Calculated properties

Crystal, Symmetry, Method, Result
BaAg2SiTeSe3, P1, r²SCAN+rVV10, zz component of the Te electric-field-gradient tensor in its principal axis system 36.6 ×10²¹ V/m²; electric field gradient asymmetry η at the tellurium nucleus 0.83
Sn5NiY3, P-62m, r²SCAN, zz component of the Y electric-field-gradient tensor in its principal axis system -1.78 ×10²¹ V/m²; electric field gradient asymmetry η at the yttrium nucleus 0.07; zz component of the Ni electric-field-gradient tensor in its principal axis system -1.49 ×10²¹ V/m²; electric field gradient asymmetry η at the nickel nucleus 0.00; magnitude of the Ni quadrupole coupling constant 5.84 MHz; highest zero-field quadrupole resonance frequency of the Ni nuclei 2.92 MHz
Sc3TiAl8, R3m, r²SCAN, zz component of the Ti electric-field-gradient tensor in its principal axis system -0.09 ×10²¹ V/m²; electric field gradient asymmetry η at the titanium nucleus 0.00; magnitude of the Ti quadrupole coupling constant 0.510 MHz; highest zero-field quadrupole resonance frequency of the Ti nuclei 0.109 MHz
Au2Cu8Ni, C2/m, r²SCAN, zz component of the Ni electric-field-gradient tensor in its principal axis system -0.42 ×10²¹ V/m²; electric field gradient asymmetry η at the nickel nucleus 0.84; magnitude of the Ni quadrupole coupling constant 1.66 MHz; highest zero-field quadrupole resonance frequency of the Ni nuclei 0.923 MHz
PdZr3Sc3Te2, P-62m, r²SCAN, zz component of the Te electric-field-gradient tensor in its principal axis system -8.87 ×10²¹ V/m²; electric field gradient asymmetry η at the tellurium nucleus 0.00
BaAu2Bi4, P42/mnm, r²SCAN+rVV10, zz component of the Ba electric-field-gradient tensor in its principal axis system -1.76 ×10²¹ V/m²; magnitude of the Ba quadrupole coupling constant 10.0 MHz; highest zero-field quadrupole resonance frequency of the Ba nuclei 5.08 MHz; zz component of the Bi electric-field-gradient tensor in its principal axis system -33.9 ×10²¹ V/m²; electric field gradient asymmetry η at the bismuth nucleus 0.40
Ca2Cu2Ga, C2/c, r²SCAN, zz component of the Ca electric-field-gradient tensor in its principal axis system 1.88 ×10²¹ V/m²; electric field gradient asymmetry η at the calcium nucleus 0.68; magnitude of the Ca quadrupole coupling constant 1.85 MHz; highest zero-field quadrupole resonance frequency of the Ca nuclei 0.378 MHz; zz component of the Cu electric-field-gradient tensor in its principal axis system 6.50 ×10²¹ V/m²; electric field gradient asymmetry η at the copper nucleus 0.07
CrAg2Br6, P-1, r²SCAN+U+rVV10, zz component of the Ag electric-field-gradient tensor in its principal axis system -2.70 ×10²¹ V/m²; electric field gradient asymmetry η at the silver nucleus 0.48; zz component of the Cr electric-field-gradient tensor in its principal axis system 1.42 ×10²¹ V/m²; electric field gradient asymmetry η at the chromium nucleus 0.12; magnitude of the Cr quadrupole coupling constant 5.15 MHz; highest zero-field quadrupole resonance frequency of the Cr nuclei 2.58 MHz
Zn2NiCa2, Ibam, r²SCAN, zz component of the Ca electric-field-gradient tensor in its principal axis system 1.75 ×10²¹ V/m²; electric field gradient asymmetry η at the calcium nucleus 0.81; magnitude of the Ca quadrupole coupling constant 1.73 MHz; highest zero-field quadrupole resonance frequency of the Ca nuclei 0.345 MHz; zz component of the Ni electric-field-gradient tensor in its principal axis system -3.37 ×10²¹ V/m²; electric field gradient asymmetry η at the nickel nucleus 0.06
AlGaSc2, P4/mmm, r²SCAN, zz component of the Sc electric-field-gradient tensor in its principal axis system 0.01 ×10²¹ V/m²; zz component of the Ga electric-field-gradient tensor in its principal axis system -0.16 ×10²¹ V/m²; electric field gradient asymmetry η at the gallium nucleus 0.00; magnitude of the Ga quadrupole coupling constant 0.652 MHz; highest zero-field quadrupole resonance frequency of the Ga nuclei 0.326 MHz; zz component of the Al electric-field-gradient tensor in its principal axis system 0.04 ×10²¹ V/m²
Ca3PtCu, Pmmn, r²SCAN, zz component of the Cu electric-field-gradient tensor in its principal axis system 3.53 ×10²¹ V/m²; electric field gradient asymmetry η at the copper nucleus 0.76; magnitude of the Cu quadrupole coupling constant 18.8 MHz; highest zero-field quadrupole resonance frequency of the Cu nuclei 10.2 MHz
La2GeSb, Cmcm, r²SCAN+rVV10, zz component of the Ge electric-field-gradient tensor in its principal axis system -13.7 ×10²¹ V/m²; electric field gradient asymmetry η at the germanium nucleus 0.25; magnitude of the Ge quadrupole coupling constant 65.0 MHz; highest zero-field quadrupole resonance frequency of the Ge nuclei 10.8 MHz; zz component of the Sb electric-field-gradient tensor in its principal axis system 0.45 ×10²¹ V/m²; electric field gradient asymmetry η at the antimony nucleus 0.13
MnNi4, Immm, r²SCAN, zz component of the Mn electric-field-gradient tensor in its principal axis system 0.75 ×10²¹ V/m²; electric field gradient asymmetry η at the manganese nucleus 0.66; magnitude of the Mn quadrupole coupling constant 6.02 MHz; highest zero-field quadrupole resonance frequency of the Mn nuclei 1.68 MHz
TiTl3Br7, Cm, r²SCAN+rVV10, zz component of the Ti electric-field-gradient tensor in its principal axis system 0.078 ×10²¹ V/m²; electric field gradient asymmetry η at the titanium nucleus 0.73; magnitude of the Ti quadrupole coupling constant 0.465 MHz; highest zero-field quadrupole resonance frequency of the Ti nuclei 0.094 MHz
Sn3Zn4MgSr2, P-4m2, r²SCAN, zz component of the Sr electric-field-gradient tensor in its principal axis system -2.41 ×10²¹ V/m²; electric field gradient asymmetry η at the strontium nucleus 0.99; magnitude of the Sr quadrupole coupling constant 17.8 MHz; highest zero-field quadrupole resonance frequency of the Sr nuclei 2.72 MHz; zz component of the Mg electric-field-gradient tensor in its principal axis system -1.44 ×10²¹ V/m²; electric field gradient asymmetry η at the magnesium nucleus 0.00
AgScY4, P4/mmm, r²SCAN, zz component of the Sc electric-field-gradient tensor in its principal axis system 0.56 ×10²¹ V/m²; electric field gradient asymmetry η at the scandium nucleus 0.00; magnitude of the Sc quadrupole coupling constant 3.00 MHz; highest zero-field quadrupole resonance frequency of the Sc nuclei 0.642 MHz; zz component of the Ag electric-field-gradient tensor in its principal axis system -4.07 ×10²¹ V/m²; electric field gradient asymmetry η at the silver nucleus 0.00